Calculated properties

Compound	Symmetry	Functional	Remark	Result
Cu$_5$FeO$_8$	P-1	r2SCAN+U	-	net magnetic moment per formula unit 4.83 μB
K$_4$AtO$_6$	R-3c	r2SCAN	-	total magnetic moment 1.00 μB/formula unit
Ba$_3$Al$_2$Sn$_2$	Immm	r2SCAN	-	net magnetic moment 0.00 μB/formula unit
Cs$_3$VBr$_6$	R-3c	r2SCAN+U+rVV10	-	magnetic moment 2.0 μB per formula unit
As4O4F12	P-1	r2SCAN+D4	-	total spin moment 0.00 μB/formula unit
Cd31CoO16Te16	C2	r2SCAN	the magnetic order is undecided	magnetic moment 3.03 μB/formula unit
Fe3Co4Ni2Si3	P-3m1	optB88-vdW	another spin order may be lower	magnetic moment per formula unit 13.01 μB
AlSi$_2$B$_4$O$_5$N$_4$(OH)	P-1	r2SCAN	-	magnetic moment 0.00 μB/formula unit
CoNiPt	I4mm	r2SCAN	-	total spin moment 3.1 μB/formula unit
Rb4LiF6	Cc	r2SCAN	-	total spin moment 1.00 μB per formula unit
Pr4MgMn3O12	P-1	r2SCAN	4f moments left out	net magnetic moment per formula unit 11.0 μB
Bi4Sb3Te	Pm	r2SCAN+rVV10	-	total spin moment 0.00 μB per formula unit
DyYbHf	P4/nmm	r2SCAN	4f moments left out	magnetic moment 0.00 μB/formula unit
YMn2Al3	P6/mmm	LDA (VWN)	another spin order may be lower	net moment per formula unit 4.61 μB
Sb$_4$As$_2$Se$_3$	P-3m1	rev-vdW-DF2	-	total magnetic moment per formula unit 0.00 μB
Cs$_2$RuTe$_3$O$_{12}$	R-3m	r2SCAN	-	magnetic moment 0.00 μB per formula unit
MoSb$_2$O$_6$	Fmm2	r2SCAN+rVV10	-	total spin moment 0.00 μB/formula unit
LiTiO(BO3)	Pnma	r2SCAN	-	net moment per formula unit 0.00 μB
CaZnGa	Imm2	r2SCAN	-	magnetic moment per formula unit 0.00 μB
WB$_3$P$_5$	P3m1	r2SCAN	-	net moment per formula unit 0.00 μB
LiRhAl$_2$	Cmme	PBEsol	-	total magnetic moment per formula unit 0.00 μB
W$_4$ReP$_5$	P-6m2	r2SCAN	-	total spin moment per formula unit 0.00 μB
CuNi$_4$O$_8$	Cm	r2SCAN+U	the magnetic order is undecided	magnetic moment 1.00 μB/formula unit
NbO$_2$(ClO$_2$)	Pnc2	r2SCAN+rVV10	-	total magnetic moment 0.00 μB per formula unit